According to r²SCAN, Ir2Co in I4/mmm, tetragonal (remark: other calculations of this phase find no net moment) has a magnetic moment of 1.91 μB/formula unit. According to r²SCAN, GeSi in P-6m2, hexagonal has a magnetic moment of 0.00 μB per formula unit. At the vdW-DF-cx level, Fe2CuNi in P4/mmm, tetragonal shows a magnetic moment of 5.95 μB per formula unit. According to v2-sregTM, Sc2NiAlO6 in R3, rhombohedral (remark: another spin order may be lower) has a total spin moment of 1.0 μB/formula unit. According to r²SCAN, Sc32MgSb31 in Im-3m, cubic has a total spin moment per formula unit of 10.9 μB. According to PBEsol, LiRuAs2O6 in R3 (remark: not the ground state) has a total moment μ_tot of 2.99 μB per formula unit. According to r²SCAN, CrRh5Pt6 in Immm, orthorhombic has a net magnetic moment of 0.93 μB per formula unit. At the r²SCAN level, ReGa2Ge in P42/mnm, tetragonal shows a total magnetic moment of 0.00 μB/formula unit. At the r2SCAN+rVV10 level, BaW2O7 in P21/c, monoclinic shows a total magnetic moment of 0.00 μB per formula unit. At the r²SCAN level, Nb5GaSn2 in I4/mcm, tetragonal shows a net magnetic moment of 0.00 μB per formula unit. At the r2SCAN+rVV10 level, K2Cd2W2Te4Br3Cl3 in P3, trigonal shows a magnetic moment per formula unit of 0.00 μB. At the r2SCAN+rVV10 level, VSnS4 in C2/m (remark: another spin order may be lower) shows a net magnetic moment per f.u. of 0.99 Bohr magnetons. According to PBE+U, Mn7O8 in I4/mmm, tetragonal has a total magnetic moment of 0.00 μB per formula unit. According to r2SCAN+rVV10, ytterbium oxychloride in P4/nmm, tetragonal (remark: the magnetic order is undecided) has a total magnetic moment of 0.00 μB/formula unit. According to HSE06, PdNi8 in I4/mmm (remark: doubtful: the cell isn't fully relaxed) has a magnetic moment per formula unit of 7.55 μB. According to r2SCAN+rVV10, SbO(AsO4) in C2/c, monoclinic has a magnetic moment of 0.00 μB/formula unit. At the r²SCAN level, CoFeNb2Te4 in P3m1 shows a net moment of 0.00 μB/formula unit. At the r²SCAN level, Ca3NiVO6 in R-3c (remark: another spin order may be lower) shows a total moment μ_tot of 3.00 μB per formula unit. At the r²SCAN level, CaNb(PO4)2 in C2/m, monoclinic shows a magnetic moment per formula unit of 0.00 μB. According to r2SCAN+U, ZnMn3Ti2O8 in Imm2, orthorhombic has a total spin moment of 0.00 μB/formula unit. At the r2SCAN+U+rVV10 level, NaTl3Mn2Br9 in P-3m1, trigonal shows a net moment of 9.0 μB/formula unit. According to r²SCAN, Nd4SmTbTa2N8 in C2, monoclinic (remark: 4f moments left out) has a net magnetic moment of 0.00 μB per formula unit. According to r2SCAN+U, Ba7Fe8CrAs16O44 in Pm, monoclinic (remark: the magnetic order is undecided) has a net magnetic moment of 4.00 μB/formula unit. According to r²SCAN, Zr2NbCu in P4/mmm has a magnetic moment of 0.00 μB/formula unit.